[r2SCAN+rVV10] Rb5SbO4Br2 in Amm2: cell volume (Z = 2) = 641.5 Å³
[DFT-r2SCAN] Zr3RhO in Cmcm: cell volume = 335.8 Å³, number of formula units Z = 4, volume per atom = 16.79 Å³
[DFT-r2SCAN] TmNi4In2 in I4/mmm: cell volume = 217.6 Å³, number of atoms in the cell = 14, volume per atom = 15.54 Å³
[DFT (LDA)] K2PbZnF6 in Fm-3m: cell volume = 639.2 Å³, number of atoms in the cell = 40, volume per atom = 15.98 Å³
[vdW-DF-cx] 3C-SiC in F-43m: cell volume = 84.59 Å³, number of formula units Z = 4
[rMS-RPBEl] TaMoCr2C2 in Pm: cell volume = 68.77 Å³, number of atoms in the cell = 6, volume per atom = 11.46 Å³
[DFT-PBEsol] MgCdZn4Te6 in Pmm2: cell volume = 357.3 Å³, number of formula units Z = 1
[MACE-MPA-0 (machine-learned potential)] MgPt6Ga in P4/mmm: cell volume (8 atoms) = 123.3 Å³
[DFT-r2SCAN] Ru3Ir in P63/mmc: cell volume = 109.8 Å³, number of formula units Z = 2, volume per atom = 13.73 Å³
[DFT-r2SCAN] Hf3CuGa3 in C2/m: cell volume = 486.6 Å³, number of atoms in the cell = 28
[r2SCAN+D3(BJ)] TiSn2NbSe8 in P3m1: cell volume (Z = 1) = 289.8 Å³
[r2SCAN+U+rVV10] Rb3Mo2Cl9 in P63/mmc: cell volume = 763.0 Å³, number of atoms in the cell = 28
[PET-OMat-S (machine-learned potential)] IST in P-3m1: cell volume (Z = 1) = 182.6 Å³, volume per atom = 30.43 Å³
[DFT-r2SCAN] Ba6P2NCl3 in C2/m: cell volume (24 atoms) = 792.2 Å³
[DFT (LDA)] Sc2Ge2Te5 in P3m1: cell volume = 244.2 Å³, number of formula units Z = 1
[DFT-r2SCAN] Pb16Ti15TcO48 in I4mm: cell volume (160 atoms) = 2082 Å³, volume per atom = 13.01 Å³